MoO₄Sb (I4₁md) was studied in r²SCAN+U, where its maximum altermagnetic spin splitting equals 0.47 eV, its average AM spin splitting equals 0.079 eV and its energy by which the lowest altermagnetic ordering is favored over its best non-AM competitor equals 4.5 meV per magnetic atom.